DFT results

DFT (r2SCAN) gives trigonal PdCuAl3 (P3m1) a K0 of 128 GPa.

DFT (r2SCAN) gives tetragonal ScZrBi (P4/nmm) a K0 of 81 GPa.

PET-OMat-S (machine-learned potential) gives tetragonal FeCoNi2 (P4/mmm) a K0 of 188 GPa.

DFT (r2SCAN) predicts that orthorhombic Ba3Al2Sb4 (Pnnm) has a K0 of 32 GPa.

DFT (r2SCAN) predicts that orthorhombic TaV5S2 (Immm) has a K0 of 165 GPa.

DFT (r2SCAN) predicts that tetragonal Mn2Pd9Sn (P4/mmm) has a K0 of 163 GPa.

DFT (r2SCAN) predicts that hydroboracite (CaMgB6O8(OH)6·3H2O) has a K0 of 49 GPa.

vdW-DF2 gives KRbGa2F6 (P1) a K0 of 23 GPa.

DFT (r2SCAN) predicts that tetragonal Y2Sc2Ge2N (I4/mmm) has a K0 of 100 GPa.

DFT (r2SCAN) gives tetragonal Sr2Pd4Ga3Si (P-4m2) a K0 of 90 GPa.

DFT (r2SCAN) gives rhombohedral Sr6YSc(BO3)6 (R-3) a K0 of 78 GPa.

DFT (r2SCAN) predicts that Mg2AlB2 (Cmmm) has a K0 of 96 GPa.

DFT (r2SCAN) predicts that tetragonal Ta (P42/mnm) has a K0 of 205 GPa. As measured, Ta (bcc, Im-3m) has a bulk modulus of 196.3 GPa (polycrystal, 298 K).

PET-MAD-S 1.6 (machine-learned potential) gives orthorhombic MgTa2S4 (Imm2) (at p = 4 GPa) a K0 of 100 GPa.

DFT (r2SCAN) predicts that Mg3Pt12Al (P4/mmm) has a K0 of 215 GPa.

DFT (r2SCAN) predicts that monoclinic Ag2CdSiO4 (Pc) has a K0 of 84 GPa.

DFT (r2SCAN) predicts that tetragonal BaCoZn2Ge (P4/mmm) has a K0 of 67 GPa.

DFT (r2SCAN) gives CaY3Cu4 (R-3m) a K0 of 66 GPa.

PET-OMAD-S (machine-learned potential) predicts that Y2SiSe (R-3m) has a K0 of 68 GPa.

DFT (r2SCAN) predicts that tetragonal Ta4NbCr (P4/mmm) has a K0 of 194 GPa.

r2SCAN0 predicts that GdFe3(BO3)4 (R32) has a K0 of 195 GPa.

MACE-MPA-0 (machine-learned potential) gives Ti2PdAg (P4/mmm) a K0 of 133 GPa.

DFT (r2SCAN) predicts that tetragonal La2ZrRh4Sb3 (P-4m2) has a K0 of 113 GPa.

DFT (r2SCAN) predicts that monoclinic Ta5Nb2W5 (C2/m) has a K0 of 242 GPa.

hybrid DFT (HSE06) predicts that IrGe (Pnma) has a K0 of 184 GPa.

DFT (r2SCAN) predicts that tetragonal CoPd2Pt2 (I4/mmm) has a K0 of 216 GPa.

DFT (r2SCAN) gives Mg2Pt3Si (R-3m) a K0 of 167 GPa.

DFT (r2SCAN) predicts that cubic Ti6IrSb (Pm-3) has a K0 of 144 GPa.

DFT (r2SCAN) predicts that Sr2ZnO3 (Immm) has a K0 of 103 GPa.

DFT (r2SCAN) predicts that cubic Ru3Ge7 (Im-3m) has a K0 of 147 GPa.

DFT (r2SCAN) gives orthorhombic Sb3O7F (Cmmm) a K0 of 212 GPa.

DFT (r2SCAN) predicts that Ca2CuSnGeAs (P63mc) has a K0 of 57 GPa.